Computed values

[r²SCAN+rVV10] LaFe2Ge2 in #139: conventional cell volume (Z = 2) = 181.0 Å³
[OFR2] cobalt diphosphide in #14: unit-cell volume (12 atoms) = 154.7 Å³, volume per atom = 12.89 Å³
[MACE-MPA-0 (machine-learned potential)] Sc4IrNi2Zn in #166: cell volume V (hexagonal axes, Z = 3) = 405.8 Å³
[DFT-PBEsol] In2Al3NP4 in #160: conventional cell volume (hexagonal axes) = 605.6 Å³, number of formula units Z = 3
[r²SCAN+D4] NH2Cl3 in #11: unit cell volume (12 atoms) = 210.2 Å³
[BEEF-vdW] LaYCu2Si2 in #164: conventional cell volume = 120.7 Å³, number of atoms in the cell = 6
[DFT (LDA)] 3R-molybdenum disulfide in #160: conventional cell volume (hexagonal axes, 9 atoms) = 151.5 Å³
[r²SCAN+rVV10] K2ThP2 in P-3m1: volume of the unit cell (5 atoms) = 146.9 Å³
[DFT-PBE] TaWC in P3m1: unit cell volume = 39.78 Å³, number of atoms in the cell = 3
[DFT-r2SCAN] SrHfTeO6 in #149: volume of the conventional unit cell = 132.5 Å³, number of formula units Z = 1
[DFT-PBEsol] SnTaNbO6 in #8: volume of the conventional unit cell (18 atoms) = 259.4 Å³
[PET-OMat-S (machine-learned potential)] lead iron tantalate in #25 (remark: not the ground state): unit cell volume (Z = 1) = 134.1 Å³
[DFT-r2SCAN] fluorite cadmium fluoride: cell volume (Z = 4) = 157.8 Å³
[r²SCAN+D4] BaTm2ZnO5 in #62: unit cell volume (Z = 4) = 474.8 Å³
[PET-OMAD-S (machine-learned potential)] HfReB2 in #38: unit cell volume = 88.01 Å³, number of formula units Z = 2
[DFT-r2SCAN] BaNi2Zn in Pmma: cell volume = 162.0 Å³, number of formula units Z = 2
[EAM (force field)] WTa3 in #123: unit cell volume (Z = 1) = 69.40 Å³, volume per atom = 17.35 Å³
[DFT-PBEsol] Hf8Ru3Pd in #123: unit-cell volume (12 atoms) = 218.1 Å³, volume per atom = 18.18 Å³
[EAM (force field)] AuAg8 in #139: unit cell volume (18 atoms) = 306.0 Å³, volume per atom = 17.00 Å³
[WC] NiAuPd2In2 in #156: unit-cell volume = 97.09 Å³, number of formula units Z = 1
[r²SCAN+SOC] MgZn3Se4 in #215: volume of the conventional unit cell = 188.8 Å³, number of formula units Z = 1, volume per atom = 23.60 Å³
[r²SCAN+rVV10] BaSrHf2N4 in P4mm: unit cell volume = 137.0 Å³, number of formula units Z = 1
[DFT-PBEsol] lanthanum scandate in #161: cell volume V (hexagonal axes) = 394.2 Å³, number of formula units Z = 6
[DFT-r2SCAN] MgPb3SnS5 in R3m: conventional cell volume (hexagonal axes, 30 atoms) = 731.7 Å³, volume per atom = 24.39 Å³
[r²SCAN+D4] AgBS2 in #122: unit-cell volume = 255.0 Å³, number of atoms in the cell = 16
[DFT-r2SCAN] WCuSi2 in #139: volume of the conventional unit cell = 104.6 Å³, number of formula units Z = 2
[r²SCAN+U] KBa4Np3O12 in #148: volume of the unit cell (hexagonal axes) = 1038 Å³, number of atoms in the cell = 60
[DFT-PBEsol] MgZn2C3N6 in C2/m (remark: doubtful: it relaxed to a cell whose proportions differ from the given one's by over 8%): unit cell volume (Z = 2) = 254.6 Å³
[DFT-PBE] La2PtAuZn2 in #26: volume of the conventional unit cell = 268.9 Å³, number of atoms in the cell = 12
[PET-OMAD-S (machine-learned potential)] ordered Al0.75Ga0.25As in #215: unit cell volume = 183.0 Å³, number of atoms in the cell = 8
[AM05] TaVN in #156: volume of the conventional unit cell (3 atoms) = 35.39 Å³
[MACE-MPA-0 (machine-learned potential)] Cs4CdZnPb2 in #12: unit cell volume = 757.1 Å³, number of formula units Z = 2